DFT results

| crystal | symmetry | functional | result |
|---|---|---|---|
| ZnSnP2 | Pmc21 | r2SCAN+rVV10 | volume of the conventional unit cell (Z = 2) 178.8 Å³ |
| MoSTe | R3m, #160 | PBE+D3(BJ) | volume of the conventional unit cell (hexagonal axes) 183.2 Å³; number of formula units Z 3; volume per atom 20.36 Å³ |
| SrLi$_4$Te$_2$Br$_2$ | P4/mmm, #123 | DFT-PBE | volume of the conventional unit cell 270.8 Å³; number of atoms in the cell 9; volume per atom 30.09 Å³ |
| SnI$_2$ | Pnma, #62 | r2SCAN+rVV10 | volume of the conventional unit cell (12 atoms) 478.3 Å³; volume per atom 39.86 Å³ |
| Al$_3$Ru$_2$Ti | Pm, #6 | DFT (LDA) | volume of the conventional unit cell 85.45 Å³; number of atoms in the cell 6; volume per atom 14.24 Å³ |
| RuCoCaAs$_2$ | I-4m2, #119 | DFT (r2SCAN) | volume of the conventional unit cell 176.8 Å³; number of atoms in the cell 10 |
| Fe$_{11}$O$_{12}$ | P-1, #2 | r2SCAN+U | volume of the conventional unit cell 237.6 Å³; number of atoms in the cell 23; volume per atom 10.33 Å³ |
| MgTlO6I | P312 | SCAN | volume of the conventional unit cell (9 atoms) 108.6 Å³; volume per atom 12.06 Å³ |